First-principles data

Q: What does r2SCAN give for a neutral C interstitial defect in Pt9NbZr2 [P4/mmm] (24-atom cell)?
A: The largest shift of a host atom is 0.179 Å.

Task: estimate the r2SCAN result for a neutral H interstitial defect in Zn2Ru2YC [P4/mmm] (24-atom cell).
Answer: largest shift of a host atom 0.070 Å